## lithiowodginite (LiTa3O8)
r2SCAN results
energy above the ground-state hull: 0.0 meV per atom
atomisation energy per atom: 7.05 eV/atom
calculated density: 8.18 g cm⁻³
energy of formation including the spin-orbit interaction: -3.036 eV/atom

## K2Tl2SnBr6 in C2/m
r²SCAN+rVV10 results
energy above the ground-state hull: 42 meV per atom
atomisation energy per atom: 2.98 eV/atom
calculated density: 4.46 g cm⁻³
energy of formation including the spin-orbit interaction: -1.227 eV/atom

## Li2NiNpO6 in P1
r²SCAN+U results
energy above the ground-state hull: 140 meV per atom
calculated density: 6.43 g cm⁻³

## Ca2Mg5Si8O22F2 in C2/m
r2SCAN results
energy above the ground-state hull: 0.0 meV per atom
atomisation energy per atom: 6.13 eV/atom
calculated density: 3.01 g cm⁻³
measured: density = 3.018 g/cm³ (fluor-tremolite, 293 K, X-ray)

## NaScSeS in R3m
r2SCAN results
energy above the ground-state hull: 7 meV per atom
atomisation energy per atom: 4.57 eV/atom
calculated density: 3.46 g cm⁻³

## NH4C2HO4 in P2_1/c
r²SCAN+rVV10 results
energy above the ground-state hull: 65 meV per atom
atomisation energy per atom: 4.52 eV/atom
calculated density: 1.71 g cm⁻³

## Sn8O5(PO4)2 in C2/m
r2SCAN results
energy above the ground-state hull: 28 meV per atom
atomisation energy per atom: 4.74 eV/atom
calculated density: 5.39 g cm⁻³
energy of formation including the spin-orbit interaction: -1.699 eV/atom

## Li2CoP4O12 in C2/c
r²SCAN+U results
energy above the ground-state hull: 27 meV per atom
calculated density: 2.68 g cm⁻³

## NaZn2AlTe4 in I-42m
r²SCAN+rVV10 results
energy above the ground-state hull: 59 meV per atom
atomisation energy per atom: 2.90 eV/atom
calculated density: 4.66 g cm⁻³
energy of formation including the spin-orbit interaction: -0.606 eV/atom

## CdVF6 in P-1
r²SCAN+U results
energy above the ground-state hull: 0.0 meV per atom
calculated density: 4.19 g cm⁻³

## Li2In(HPO4)(PO4) in P21
r2SCAN results
energy above the ground-state hull: 0.0 meV per atom
atomisation energy per atom: 4.95 eV/atom
calculated density: 3.53 g cm⁻³

## Nb2Se9 in C2/c
r²SCAN+rVV10 results
energy above the ground-state hull: 0.0 meV per atom
atomisation energy per atom: 4.03 eV/atom
calculated density: 5.22 g cm⁻³

## B4TeO8 in C2/c
r2SCAN results
energy above the ground-state hull: 11 meV per atom
atomisation energy per atom: 6.02 eV/atom
calculated density: 4.41 g cm⁻³
energy of formation including the spin-orbit interaction: -2.184 eV/atom

## MnTi(SO4)3 in R3c
r²SCAN+U results
energy above the ground-state hull: 0.0 meV per atom
calculated density: 2.76 g cm⁻³

## TlAlSiO4 in Pnma
r2SCAN results
energy above the ground-state hull: 0.0 meV per atom
atomisation energy per atom: 5.81 eV/atom
calculated density: 5.10 g cm⁻³
energy of formation including the spin-orbit interaction: -2.686 eV/atom

## KYMgTe3 in Cmcm
r²SCAN+rVV10 results
energy above the ground-state hull: 31 meV per atom
atomisation energy per atom: 3.86 eV/atom
calculated density: 4.37 g cm⁻³
energy of formation including the spin-orbit interaction: -1.415 eV/atom

## low-temperature orthorhombic ammonia borane (amminetrihydridoboron)
r²SCAN+rVV10 results
energy above the ground-state hull: 48 meV per atom
atomisation energy per atom: 3.45 eV/atom
calculated density: 0.84 g cm⁻³
measured: density = 0.7799 g/cm³ (orthorhombic (low-temperature), 200 K, from measured cell)

## Bi4(BO3)4(O2) in P-1
r2SCAN results
energy above the ground-state hull: 90 meV per atom
atomisation energy per atom: 5.07 eV/atom
calculated density: 5.67 g cm⁻³
energy of formation including the spin-orbit interaction: -1.629 eV/atom

## CsNaB2Cl8 in P-3
r²SCAN+rVV10 results
energy above the ground-state hull: 2 meV per atom
atomisation energy per atom: 3.66 eV/atom
calculated density: 2.61 g cm⁻³

## osmium disilicide in Cmce
r2SCAN results
energy above the ground-state hull: 0.0 meV per atom
atomisation energy per atom: 6.30 eV/atom
calculated density: 9.66 g cm⁻³
energy of formation including the spin-orbit interaction: -0.464 eV/atom
measured: density = 9.66 g/cm³ (orthorhombic), formation enthalpy = -114.7 kJ/mol

## LiHgPaCl6 in P-31c
r²SCAN+rVV10 results
energy above the ground-state hull: 72 meV per atom
atomisation energy per atom: 3.75 eV/atom
calculated density: 3.56 g cm⁻³
energy of formation including the spin-orbit interaction: -1.849 eV/atom

## SrZr(AsO4)2 in C2/m
r2SCAN results
energy above the ground-state hull: 14 meV per atom
atomisation energy per atom: 5.37 eV/atom
calculated density: 4.22 g cm⁻³

## SrIn2CrBr6 in P-1
r²SCAN+U+rVV10 results
energy above the ground-state hull: 69 meV per atom
calculated density: 4.29 g cm⁻³

## Tl2SrThCl8 in Pmmm
r²SCAN+rVV10 results
energy above the ground-state hull: 70 meV per atom
atomisation energy per atom: 4.14 eV/atom
calculated density: 4.73 g cm⁻³
energy of formation including the spin-orbit interaction: -2.151 eV/atom